Computed values

* NaGaI2 in P4/mmm: r2SCAN+rVV10 shifted to the HSE06 gap theoretical optical absorption onset relative to Eg 0.15 eV, absorption threshold for vertical transitions at α = 10 μm⁻¹ 2.65 eV, absorption coefficient at 589 nm from direct transitions 1.5 per μm, ideal solar cell efficiency η (thickness L = 0.5 μm, direct absorption) 21.7 %
* Ni6Al3Si in P21/m: r2SCAN meta-GGA 450 nm reflectance 42 %, 550 nm reflectance 48 %, 633 nm reflectance 53 %, 650 nm reflectance 54 %
* NaMnSi2O6 in C2/c: r2SCAN+U specific isochoric heat capacity cv at T = 298 K 0.723 J g⁻¹ K⁻¹
* zincblende VN: r2SCAN meta-GGA ρ_calc 4.89 g/cm³, formation energy ΔEcp relative to the most competing phases 292 meV per atom, E_coh per atom 5.79 eV per atom, DOS at EF 0.97 per eV per atom; vs measured: VN (B1 rock-salt, Fm-3m): density 6.102 g/cm³ (calculated from X-ray lattice constant); VN (rock-salt, Fm-3m): cohesive energy 6.25 eV per atom